{"formula": "Fe6IrRh2Au3", "sg": "C2/m", "xc": "vdW-DF-cx", "remark": "doubtful: it includes the strain energy of another functional's geometry", "energy of mixing ΔE_mix (reference states: Fe₂RhAu and Fe₂IrAu, both in space group P4/mmm) [meV/atom]": -0.935}